First-principles data

[r2SCAN shifted to the HSE06 gap] TlCr₄VS₈ [Cm]: refractive index n (λ → ∞) = 2.96, optical permittivity ε_opt = 8.74, refractive index at 589 nm = 3.24, Δn (long-wavelength limit) = 0.244, birefringence at 589 nm = 0.459, lowest photon energy with direct absorption coefficient α_dir ≥ 1 μm⁻¹ = 2.03 eV
[r2SCAN with HSE06 band edges] tetragonal yttrium oxyfluoride, V_Y: charge-state transition level (+3/+2) referenced to the VBM = 0.74 eV, charge-state transition level (+3/+2) under the CBM = 5.89 eV, charge-state transition level (-2/-3) referenced to the VBM = 2.29 eV, charge-state transition level (-2/-3) under the CBM = 4.34 eV
[r2SCAN with HSE06 band edges] ZnGa₂Se₄ (zinc gallium selenide) [P4̄2m], Seᵢ, in the growth that favours it most (remark: further charges may be stable): defect formation energy ΔHD,q (q = +4, EF = EV) = 1.83 eV, defect formation energy ΔHD,q (q = +3, EF = EV) = 1.22 eV, defect formation energy ΔHD,q (q = +2, EF = EV) = 0.91 eV, defect formation energy ΔHD,q (q = +1, EF = EV) = 1.55 eV, defect formation energy ΔHD,q (q = 0, EF = EV) = 2.04 eV, defect formation energy ΔHD,q (q = -1, EF = EV) = 5.04 eV
[r2SCAN+U] CrTaO₄ (chromium tantalate) [P2₁/c]: m*h (12° off [101̄]) = 4.2 m_0, hole eff. mass (b direction) = 5.5 m_0, m*h (12° off [101]) = 5.6 m_0
[r2SCAN] interface between Pt and CdZnTe₂(001): areal energy density of the interface = 0.349 J/m2
[r2SCAN+rVV10] Rb₂CoMnS₄ [Fddd]: electronic DOS at the Fermi energy = 0.14 per eV per atom
[r2SCAN] AgMn(SeO4)2 [P-1]: electric field gradient Vzz at Se = -7.35 ×10²¹ V/m², EFG asymmetry parameter η at the Se site = 0.63
[r2SCAN] PtCu₂Au₂ [Cmmm]: orbital-resolved DOS at EF for Pt 5d (eV⁻¹ per Pt atom) = 0.43, orbital-resolved DOS at EF for Cu 3d (eV⁻¹ per Cu atom) = 0.16, orbital-resolved DOS at EF for Au 5d (eV⁻¹ per Au atom) = 0.065
[r2SCAN] Y₃Ir₂PdIn₃ [P6̄2m]: σ_abs/V for a small spherical nanoparticle in water at λ = 400–700 nm = 17 μm²/μm³, σ_abs/V for a small spherical nanoparticle in water at λ = 700–1350 nm = 6.1 μm²/μm³
[r2SCAN] ScCo₂GeC [Cmcm], (112)-oriented surface, no spin: vacuum work function = 4.46 eV
[r2SCAN] monoclinic wolframite-type copper tungstate [P2/c]: root-mean-square displacement of Cu along one axis at 298 K = 0.076 Å, root-mean-square displacement of W along one axis at 298 K = 0.061 Å, root-mean-square displacement of O along one axis at 298 K = 0.080 Å
[HSE06] alpha-quartz SiO2 [P3221], C on O's site next to Zr on Si's site (remark: C_O–Zr_Si(+4) has rearranged away from the named sites; C_O–Zr_Si(+4) may not be converged; C_O–Zr_Si(+3) has rearranged away from the named sites; C_O–Zr_Si(+3) may not be converged; the host may rearrange around C_O–Zr_Si(+4); a lower state of C_O–Zr_Si(+4) may be missing): charge-state transition level (+4/+3) referenced to the VBM = 0.33 eV, charge-state transition level (+4/+3) under the CBM = 7.45 eV
[r2SCAN+rVV10] LiBaLaS₃ [Pnma]: electron band mass = 0.79 m_0
[r2SCAN] SrZrTeO₆ [P3̄1c]: electron band mass = 0.84 m_0
[r2SCAN+rVV10] P6₃/mmc Pr(0001)/P6₃mc CdSe(112̄0) interface: minimum interfacial distance = 2.87 Å, interfacial dipole shift = -1.05 eV
[r2SCAN] VSn [R3̄m], on the lattice of SiSn (remark: without LO-TO splitting): highest phonon wavenumber at q = 0 (without LO–TO splitting) = 426 1/cm